Simulation summary

Compound; Space group; Method; Result
U3ReO12; Im-3m, #229; DFT-r2SCAN; "unit-cell volume 536.2 Å³; number of formula units Z 2"
SiGe; Pmma; DFT-PBE; "volume of the conventional unit cell 88.46 Å³; number of formula units Z 2"